DFT results

We ran DFT-r2SCAN on tetragonal PtBa$_{3}$O$_{4}$ in I4/mmm, No. 139 and found that its bulk modulus B$_{0}$ is 92 GPa.
We ran DFT-HSE06 on Ga on a lattice site complexed with a lattice vacancy in Ge (remark: another spin is within 0.1 eV) and found that its total spin moment for q = -1 is 0 μB.
When orthorhombic VK$_{5}$O$_{4}$F$_{2}$ in Amm2, No. 38 is calculated with DFT-r2SCAN, the m$_{e}$* is 8.60 m_0.
When the O vacancy in CrVO4-type InPO$_{4}$ (site 8f at 0 0.25 0.06, in the growth that favours it most) is calculated with r2SCAN with HSE06 band edges (remark: further charges may be stable), the formation energy with the Fermi level at midgap is 1.06 eV.
We ran DFT-r2SCAN on ScHfRhCu in F-43m and found that its 11 component of the elastic stiffness tensor in Voigt notation is 194 GPa, its 12 component of the elastic stiffness tensor in Voigt notation is 118 GPa and its 44 component of the elastic stiffness tensor in Voigt notation is 55.6 GPa.
We ran DFT-r2SCAN on orthorhombic WTi$_{2}$Si$_{6}$ in C222, No. 21 and found that its volume per atom is 13.7 Å³/atom.
We ran DFT-r2SCAN on tetragonal NbTa$_{4}$GeB$_{2}$ in I4/mcm, No. 140 and found that its occupation n_5d per Ta atom is 4.0, its mean energy of the filled tantalum 5d states measured from the Fermi level is -2.38 eV, its occupation n_4d per Nb atom is 4.3, its mean energy of the filled niobium 4d states measured from the Fermi level is -2.45 eV, its occupation n_4s per Ge atom is 1.2 and its mean energy of the filled germanium 4s states measured from the Fermi level is -9.83 eV.
When B-doped TiC(111)/4H-SiC(0001) interface (B on Si site) (3.05×10¹⁴ per cm²) is calculated with DFT-HSE06 (remark: the reference site may not be converged; a lone dopant may differ; an idealized interface; the same calculation in r2SCAN failed its lab check on Si and Ge), the segregation energy from bulk 4H-SiC is -2.12 eV.
We ran DFT-r2SCAN on orthorhombic OsNaO$_{3}$ in Pnma, No. 62 and found that its square root of the a-axis mean-square displacement of Na at 298 K is 0.103 Å, its r.m.s. amplitude of vibration of sodium parallel to the b axis at 298 K is 0.103 Å, its rms displacement of Na along c at 298 K is 0.096 Å, its square root of the a-axis mean-square displacement of Os at 298 K is 0.046 Å, its r.m.s. amplitude of vibration of osmium parallel to the b axis at 298 K is 0.048 Å and its rms displacement of Os along c at 298 K is 0.046 Å.
We ran DFT-HSE06 on orthorhombic GaAgTeSe in I2$_{1}$2$_{1}$2$_{1}$, No. 24 and found that its computed VBM–CBM gap is 1.32 eV.
When tetragonal Al$_{8}$Fe$_{4}$Gd in I4/mmm, No. 139 is calculated with DFT-r2SCAN, the ρ is 5.19 g/cm3, the E$_{compound}$ − E$_{competing}$ phases is -28 meV per atom, the atomization energy per atom is 4.33 eV/atom and the total density of states (TDOS) at E$_{F}$ is 0.46 per eV per atom.
We ran PET-MAD-S 1.6 (machine-learned potential) on tetragonal Zn$_{5}$STe$_{4}$ in I$\bar{4}$, No. 82 and found that its frequency of the lowest Γ-point optical mode (negative values denote imaginary frequencies) is 68.94 cm-1.
We ran DFT-HSE06 on tetragonal PbNbTiHf in P4mm, No. 99 and found that its single-crystal elastic constant C13 is 88.25 GPa, its single-crystal elastic constant C33 is 184.4 GPa, its single-crystal elastic constant C44 is 70.13 GPa, its Poisson's ratio (Voigt–Reuss–Hill average) is 0.302, its longitudinal sound velocity v$_{l}$ (polycrystalline) is 4.292 km s⁻¹ and its polycrystalline shear wave velocity is 2.285 km s⁻¹.
When Tl4Y3NpTe8 in R-3m is calculated with r2SCAN+rVV10, the energy above the convex hull is 2 meV per atom, the atomization energy per atom is 4.15 eV/atom, the ρ is 7.04 g/cm3 and the ΔE$_{f}$ with SOC is -1.114 eV/atom.
When RbNdSeS in R3m is calculated with r2SCAN+rVV10, the valence-band hole effective mass within the ab plane is 0.61 m_0 and the hole eff. mass (c direction) is 3.6 m_0.
When monoclinic AgRuCa$_{4}$ in C2/c, No. 15 is calculated with DFT-r2SCAN, the real dielectric function ε$_{1}$(633 nm) is -8.0 and the imaginary relative permittivity (2nk) at 633 nm is 11.
We ran DFT-r2SCAN on Cu2AuGeSe4 in I-42m and found that its ρλ along the worst axis is 26.1 ×10⁻¹⁶ Ω m².
We ran DFT-r2SCAN on orthorhombic Pt$_{3}$Sr$_{4}$P in Pmm2, No. 25 and found that its DOS at the Fermi level (SOC included) is 0.30 per eV per atom.
When orthorhombic Al$_{3}$Ru in Cmcm, No. 63 is calculated with DFT-r2SCAN, the bulk modulus B$_{0}$ is 138 GPa.
When LaRhPtGa2 in P4/nmm is calculated with DFT-r2SCAN, the real dielectric function ε$_{1}$(633 nm) is -0.63 and the imaginary relative permittivity (2nk) at 633 nm is 13.
When tetragonal Sr$_{4}$AsS$_{2}$Cl in I4/mmm, No. 139 is calculated with r2SCAN+rVV10 shifted to the HSE06 gap, the RI at 589 nm (polarization ⊥ c) is 2.57 and the n$_{c}$(589 nm) is 2.58.
We ran DFT-PBEsol on VPtSe2Te2 in P-6m2 and found that its computed VBM–CBM gap is 0.00 eV.
When Ti4C3As in P63/mmc is calculated with DFT-r2SCAN, the L* value is 74, the CIELAB a* (+ red, − green) is 0.00, the CIELAB b* is 0.00 and the CIELAB chroma C* is 0.00.
When orthorhombic AuCs$_{4}$Br$_{3}$ in Cmmm, No. 65 is calculated with DFT-HSE06, the computed direct gap E$_{g}$^dir is 4.10 eV, the computed electronic band gap E$_{g}$ with SOC included is 3.92 eV and the computed minimum vertical band gap in the presence of SOC is 4.04 eV.
When Y2RuZn6 in P-3m1 is calculated with DFT-r2SCAN, the imaginary part of the interband dielectric function at 3 eV is 13 and the imaginary part of the interband dielectric function at 5 eV is 6.2.
When a (101)-oriented tetragonal Al$_{2}$GeS surface in I$\bar{4}$2d, No. 122 (outermost layer half a plane of Al, subsurface S, Al and Ge) is calculated with DFT-r2SCAN, the filled surface-state level above E$_{v}$ is 0.58 eV, the energy of the lowest unoccupied surface state below the CBM is 0.42 eV and the azimuthally averaged tensile surface stress is 1.8 N/m.
We ran DFT-r2SCAN on orthorhombic GaPtSm in Pnma, No. 62 and found that its volume-normalised absorption cross-section of a small spherical particle in water over 400–700 nm is 21 μm²/μm³ and its volume-normalised absorption cross-section of a small spherical particle in water over 700–1350 nm is 5.6 μm²/μm³.
When HfZr2Ir6Pt3 in C2/m is calculated with optB88-vdW, the density of electronic states g(E) within roughly 0.4 eV on either side of the Fermi level is 0.577 states/eV per atom and the enthalpy of mixing ΔH$_{mix}$ from the P4/mmm end members ZrIr$_{2}$Pt and HfIr$_{2}$Pt is -0.379 meV per atom.
When cubic Rb$_{3}$CsCl$_{4}$ in Pm$\bar{3}$m, No. 221 is calculated with r2SCAN+rVV10, the ⟨q$_{Bader}$⟩(Cs) is 0.84 e, the ⟨q$_{Bader}$⟩(Rb) is 0.86 e and the ⟨q$_{Bader}$⟩(Cl) is -0.85 e.
When a (10$\bar{1}$1)-oriented rhombohedral Ni$_{9}$Mg$_{2}$Ca surface in R$\bar{3}$m, No. 166 (outermost layer half a plane of Ca, subsurface Ni) is calculated with DFT-r2SCAN, the outward shift δz of outer Ca atoms with respect to mid-slab is 0.04 Å.
When the (100) surface of SiSn in Pmna (4.2 Å film, hydrogen-capped) is calculated with DFT-PBEsol, the surface electron affinity (EA) is 3.32 eV.
When tetragonal MgRa$_{2}$F$_{6}$ in I4/mmm, No. 139 is calculated with DFT-r2SCAN, the m$_{e}$* is 0.43 m_0.